1. W2VSnS8 in Imm2, -0.75% biaxial strain in the (010) plane: PBEsol+DMFT electronic heat capacity coefficient 32.80 mJ/(mol K²)